First-principles data

CoHPO3·H2O (Pc) by r2SCAN+U+rVV10 → exfoliation energy per unit area 14.0 meV/Å²